| compound | symmetry | functional | result |
|---|---|---|---|
| Au2CdGeSe3Te | Cm | GGA-PBEsol | unit cell volume (16 atoms) 425.3 Å³ |
| VPd | P4/nmm, #129 | PET-OMat-S (machine-learned potential) | volume of the conventional unit cell 57.54 Å³; number of formula units Z 2; volume per atom 14.39 Å³ |